Simulation summary

With r²SCAN, we obtain for CoNi₃H₄ in Pm3̄m (remark: other calculations of this phase find no net moment) a magnetic moment of 1.19 μB per formula unit.
Calculations on As3Se2 in R-3m with rev-vdW-DF2 yield a magnetic moment of 0.00 μB per formula unit.
Calculations on Ba₆IrAu in Fdd2 with r²SCAN yield a magnetic moment of 0.00 μB per formula unit.
With r²SCAN, we obtain for Sc6Fe2Sn in Immm a magnetic moment of 1.47 μB per formula unit.
Calculations on YbRuO₃ in Pnma with BEEF-vdW (remark: 4f moments left out; another spin order may be lower) yield a magnetic moment of 1.00 μB per formula unit.
Calculations on CsCuMn₂S₃ in Fmmm with PBE yield a magnetic moment of 0.00 μB per formula unit.
With rVV10, we obtain for CrSBr in Pmmn a magnetic moment of 3.0 μB per formula unit.
With PBEsol+SOC, we obtain for L12 Fe₃Al a magnetic moment of 6.77 μB per formula unit.